Simulation summary

LDA gives Co<sub>10</sub>CuPd (space group P-6m2) (remark: another spin order may be lower) a magnetic moment of 15.83 μB per formula unit.
r2SCAN+rVV10 predicts that Rb<sub>2</sub>Li<sub>4</sub>O<sub>3</sub> (space group I4/mmm) has a net magnetic moment of 0.00 μB per formula unit.